First-principles data

r2SCAN+rVV10 predicts that Au4AtCl3 (Cmm2) has an electron mass within layers of 0.76 m_e, an electron density of states mass of 0.87 m_e, an effective density of conduction states at 300 K of 2e+19 per cm³, a distance to the next conduction band of 0.73 eV, a hole mass of 0.63 m_e and a hole mass within layers of 0.43 m_e.
r2SCAN+rVV10 predicts that TlHg2PuBr8 (P-1) has an electron mass within layers of 31 m_e, an electron density of states mass of 13 m_e, an effective density of conduction states at 300 K of 1.2e+21 per cm³, a distance to the next conduction band of its spin of 0.00 eV, a distance to the conduction bottom of the other spin of 0.06 eV and a hole density of states mass of 18 m_e.
r2SCAN+rVV10 gives HfGeSe4 (Cmc21) an electron mass within layers of 0.43 m_e, an electron density of states mass of 0.98 m_e, an effective density of conduction states at 300 K of 2.4e+19 per cm³, a distance to the next conduction band of 0.00 eV, a hole mass of 0.50 m_e and a hole mass within layers of 0.45 m_e.